- La3LuCo4Si4 (space group I4mm): PBEsol (remark: doubtful: it relaxed to a cell whose proportions differ from the given one's by over 8%) volume of the unit cell 439.3 Å³, number of formula units Z 2
- Sc-Au compound Sc5Au3 (space group P63/mcm): r²SCAN+rVV10 volume of the unit cell 326.7 Å³, number of formula units Z 2
- PaPu2ZrN4 (protactinium plutonium zirconium nitride) (space group P2/m): r2SCAN volume of the unit cell 115.1 Å³, number of atoms in the cell 8
- AcTe3S (space group P4/nmm): vdW-DF-cx volume of the unit cell 302.7 Å³, number of formula units Z 2, volume per atom 30.27 Å³
- Sc3BiSe2 (space group Immm): r2SCAN volume of the unit cell 272.4 Å³, number of atoms in the cell 12
- YInAlGaO6 (space group R3): PBEsol volume of the unit cell (hexagonal axes, Z = 3) 320.6 Å³
- Pt2PdGe (platinum palladium germanide) (space group Fmmm): r2SCAN volume of the unit cell (Z = 8) 483.1 Å³
- TaBO4 (space group I41/a): r2SCAN volume of the unit cell 195.1 Å³, number of atoms in the cell 24
- CoFe4VO8 (cobalt iron vanadium oxide) (space group C2/m): r2SCAN volume of the unit cell (Z = 2) 290.9 Å³
- CdI2-type SnSe2: LDA volume of the unit cell 73.92 Å³, number of atoms in the cell 3, volume per atom 24.64 Å³
- Na2LiOCl (space group P4/mmm): LDA volume of the unit cell 74.13 Å³, number of atoms in the cell 5
- GeSi4C4Sn (space group P3m1): r²SCAN+rVV10 volume of the unit cell 132.3 Å³, number of formula units Z 1
- Cu8Ge (space group I4/mmm): PET-MAD-S 1.6 (machine-learned potential) volume of the unit cell 213.5 Å³, number of formula units Z 2
- B1 HfC: PET-MAD-S 1.6 (machine-learned potential) volume of the unit cell (8 atoms) 100.0 Å³
- hcp Gd (space group P63/mmc): vdW-DF2 volume of the unit cell (2 atoms) 69.86 Å³
- Ti-Fe-Ga compound Ti8FeGa2 (space group Immm): r2SCAN volume of the unit cell 353.1 Å³, number of formula units Z 2
- cubic AlP: BEEF-vdW volume of the unit cell (Z = 4) 166.9 Å³
- Pd3Te4 (palladium telluride) (space group P-3m1): r²SCAN+rVV10 volume of the unit cell 158.7 Å³, number of formula units Z 1, volume per atom 22.67 Å³
- Sr-Ca-Pt-Zn compound SrCaPt3Zn (space group R3m): PET-MAD-S 1.6 (machine-learned potential) volume of the unit cell (hexagonal axes, Z = 3) 346.6 Å³
- PtBeSi (space group Pnma): r2SCAN volume of the unit cell 151.3 Å³, number of formula units Z 4
- W-Au compound W3Au (space group Pm-3n): PBEsol volume of the unit cell 126.6 Å³, number of formula units Z 2
- Tm2CS (space group R-3m): r²SCAN+rVV10 volume of the unit cell (hexagonal axes, 12 atoms) 211.9 Å³
- Zr-Pt-Au compound ZrPt4Au4 (space group I4/mmm): r2SCAN volume of the unit cell (18 atoms) 300.8 Å³, volume per atom 16.71 Å³
- rock-salt NaF: r2SCAN volume of the unit cell 97.01 Å³, number of formula units Z 4